Ba4Cu5FeO14Y2 (No. 65), (010) face, terminated by 2 Ba over 2 O and, on the other side, terminated by 2 Cu over 4 O / r2SCAN / averaged surface energy E_surf 0.83 J m⁻² / average of the principal surface stresses (mean of both faces, tension positive) 1.5 N/m
Ce2NiB10 (Pbam), (010) surface, ending in B over Ni and, on the other side, ending in 2 B over Ce / r2SCAN / averaged surface energy E_surf 2.47 J m⁻² / average of the principal surface stresses (mean of both faces, tension positive) 0.7 N/m